Calculated properties

KTlCu2BrCl3 (P1); DFT (PBEsol); unit cell volume (8 atoms): 214.9 Å³